Computed values

When Zn₃MoN₄ [Pmm2] is calculated with HSE06, the unit cell volume is 100.5 Å³, the number of formula units Z is 1 and the volume per atom is 12.56 Å³.

When SrNiSi₃ [I4mm] is calculated with r²SCAN, the unit cell volume is 170.2 Å³ and the number of formula units Z is 2.

We ran PBEsol on TaPt₂Ag [I4/mmm] and found that its unit cell volume (8 atoms) is 125.0 Å³ and its volume per atom is 15.62 Å³.

We ran rVV10 on Hf₂SnV₂Se₁₀ [P3̄m1] and found that its unit cell volume (15 atoms) is 362.6 Å³ and its volume per atom is 24.18 Å³.

We ran r2SCAN+SOC on TiAgCu₄ [F4̄3m] and found that its unit cell volume (24 atoms) is 315.7 Å³ and its volume per atom is 13.15 Å³.

When Sc₃MgN [C2/m] is calculated with r²SCAN, the unit cell volume is 380.2 Å³ and the number of atoms in the cell is 20.

We ran r2SCAN+U on V₃(PO₄)₂ [Cmce] and found that its unit cell volume is 538.2 Å³ and its number of atoms in the cell is 52.

When LiNb₂O₅ [Cmcm] is calculated with r²SCAN, the unit cell volume is 400.6 Å³ and the number of formula units Z is 4.

When monoclinic CuO is calculated with rVV10, the unit cell volume is 90.64 Å³, the number of formula units Z is 4 and the volume per atom is 11.33 Å³.

When NaV₃O₈ [P2₁/m] is calculated with HSE06, the unit cell volume (24 atoms) is 303.4 Å³.

When ordered BaHf₀.₅Zr₀.₅N₂ [P4mm] is calculated with MACE-MPA-0 (machine-learned potential), the unit cell volume is 148.5 Å³ and the number of atoms in the cell is 8.

We ran HSE06 on γ-TiCu and found that its unit cell volume is 56.99 Å³ and its number of atoms in the cell is 4.

We ran PBE+D3(BJ) on ordered W₀.₅Mo₀.₅O₂ [Cm] and found that its unit cell volume is 137.6 Å³ and its number of atoms in the cell is 12.

We ran PBEsol on BaO₃ [Aea2] and found that its unit cell volume is 261.4 Å³, its number of formula units Z is 4 and its volume per atom is 16.34 Å³.

We ran r²SCAN on CsNaO [P4/nmm] and found that its unit cell volume (6 atoms) is 128.2 Å³.

We ran r²SCAN on BaMgZnSe₃ [Cmcm] and found that its unit cell volume is 606.3 Å³, its number of formula units Z is 4 and its volume per atom is 25.26 Å³.

When Mg₂Sc₆O [Fm3̄m] is calculated with r²SCAN, the unit cell volume is 752.7 Å³ and the number of atoms in the cell is 36.

When CuPtAg₄ [C2/m] is calculated with PBEsol, the unit cell volume is 186.2 Å³ and the number of formula units Z is 2.

We ran PBEsol on RaCd2P2 [P-3m1] and found that its unit cell volume is 128.5 Å³ and its number of formula units Z is 1.

When rutile NbO₂ [P4₂/mnm] is calculated with rev-vdW-DF2, the unit cell volume is 71.98 Å³ and the number of atoms in the cell is 6.

When Pd8In3Sn [P-6m2] is calculated with MACE-MPA-0 (machine-learned potential), the unit cell volume (12 atoms) is 207.5 Å³.

We ran MACE-MPA-0 (machine-learned potential) on MoMn₂Al [Fm3̄m] and found that its unit cell volume is 206.4 Å³ and its number of atoms in the cell is 16.

When NaAc₂FeO₆ [Fm3̄m] is calculated with BEEF-vdW (remark: not the ground state), the unit cell volume (Z = 4) is 518.9 Å³.

We ran r2SCAN+rVV10 on wurtzite HgSe and found that its unit cell volume is 116.1 Å³, its number of atoms in the cell is 4 and its volume per atom is 29.03 Å³.

We ran PET-OMat-S (machine-learned potential) on Ti₂MoNi [P4/mmm] and found that its unit cell volume (4 atoms) is 58.98 Å³ and its volume per atom is 14.74 Å³.

We ran SevenNet-0 (machine-learned potential) on Cu6SnGe [Pmm2] and found that its unit cell volume is 109.0 Å³ and its number of formula units Z is 1.

When Ta₂W₃Ge₂Si₈ [C2] is calculated with r2SCAN+rVV10, the unit cell volume is 421.2 Å³ and the number of formula units Z is 2.

When Zn₂CuGeO₄ [R3m] is calculated with SevenNet-0 (machine-learned potential), the unit cell volume (hexagonal axes, 24 atoms) is 300.0 Å³.

We ran LDA on SnH [R3̄m] and found that its unit cell volume (hexagonal axes) is 213.7 Å³, its number of atoms in the cell is 12 and its volume per atom is 17.81 Å³.

When Pt4Ag [C2/m] is calculated with TM, the unit cell volume is 153.1 Å³ and the number of formula units Z is 2.

We ran vdW-DF-cx on γ-CuI [F-43m] and found that its unit cell volume is 214.1 Å³ and its number of formula units Z is 4.

When perovskite BaZrS3 [Pnma] is calculated with HSEsol, the unit cell volume is 474.4 Å³ and the number of formula units Z is 4.